Computed values

formula & space group & case & method & electronic permittivity, as AMSET was given it \\
\hline
strontium oxide SrO2 & Cmce, #64 & temperature: 600, bands: hse06, carriers: electrons, doping: 21 & perturbation theory (r2SCAN) & 3.1 \\
ordered In0.5Al0.5Sb & I-42d, #122 & temperature: 900, bands: hse06, carriers: holes, doping: 19 & perturbation theory (r2SCAN) & 12.0 \\
CrZr6I12 & R-3 & temperature: 900, bands: hse06, carriers: holes, doping: 19 & perturbation theory (r2SCAN) & 5.9 \\
BiIrS & P213 & - & perturbation theory (r2SCAN) & 19.4 \\
rubidium niobium selenide RbNbSe3 & P212121, #19 & temperature: 600, bands: hse06, carriers: electrons, doping: 19 & perturbation theory (r2SCAN) & 9.1 \\
Zn2AuInSn2Te8 & P-4 & temperature: 600, bands: hse06, carriers: electrons, doping: 19 & perturbation theory (r2SCAN) & 11.3 \\
MgZnO2 & Pna21 & temperature: 900, bands: hse06, carriers: electrons, doping: 19 & perturbation theory (r2SCAN) & 3.4 \\
ilmenite BiNaO3 & R-3, #148 & - & perturbation theory (r2SCAN) & 4.0 \\